First-principles data

| formula | space group | theory | result |
|---|---|---|---|
| C₁₅H₂₁N₂P | P-1, No. 2 | r²SCAN+rVV10 | field gradient Vzz (P) -1.28 ×10²¹ V/m²; field gradient's asymmetry (P) 0.57 |
| K₂Cu₂NpSe₄ | C2/m, No. 12 | r²SCAN+rVV10 | field gradient Vzz (K) -0.83 ×10²¹ V/m²; field gradient's asymmetry (K) 0.16; quadrupole coupling size (K) 1.21 MHz; highest NQR line (K) 0.609 MHz; field gradient Vzz (Cu) -1.43 ×10²¹ V/m²; field gradient's asymmetry (Cu) 0.88 |
| tulameenite (FePt₂Cu) | - | r²SCAN | field gradient Vzz (Fe) -3.45 ×10²¹ V/m²; field gradient's asymmetry (Fe) 0.00; field gradient Vzz (Cu) -1.50 ×10²¹ V/m²; field gradient's asymmetry (Cu) 0.00; quadrupole coupling size (Cu) 7.96 MHz; highest NQR line (Cu) 3.98 MHz |
| Zr₂Fe₇ | C2/m, No. 12 | r²SCAN | field gradient Vzz (Zr) 5.11 ×10²¹ V/m²; field gradient's asymmetry (Zr) 0.12; quadrupole coupling size (Zr) 21.7 MHz; highest NQR line (Zr) 6.50 MHz |
| AgInTiTe₃ | P2₁/m, No. 11 | r²SCAN+rVV10 | field gradient Vzz (Ti) -1.98 ×10²¹ V/m²; field gradient's asymmetry (Ti) 0.07; quadrupole coupling size (Ti) 11.8 MHz; highest NQR line (Ti) 2.53 MHz |
| Nb2Ni3Rh3 | Pmmm | r²SCAN | field gradient Vzz (Nb) 0.41 ×10²¹ V/m²; field gradient's asymmetry (Nb) 0.48; quadrupole coupling size (Nb) 3.19 MHz; highest NQR line (Nb) 0.522 MHz |
| K2LaAtO6 | Fm-3m | r²SCAN | field gradient Vzz (K) 0.00 ×10²¹ V/m²; field gradient Vzz (La) 0.00 ×10²¹ V/m²; field gradient Vzz (At) 0.00 ×10²¹ V/m²; field gradient Vzz (O) 14.1 ×10²¹ V/m²; field gradient's asymmetry (O) 0.00; quadrupole coupling size (O) 8.73 MHz |
| LaOs₂Si₂ | I4/mmm, No. 139 | r²SCAN | field gradient Vzz (La) -20.2 ×10²¹ V/m²; field gradient's asymmetry (La) 0.00; quadrupole coupling size (La) 101 MHz; highest NQR line (La) 21.6 MHz; field gradient Vzz (Si) 2.91 ×10²¹ V/m²; field gradient's asymmetry (Si) 0.00 |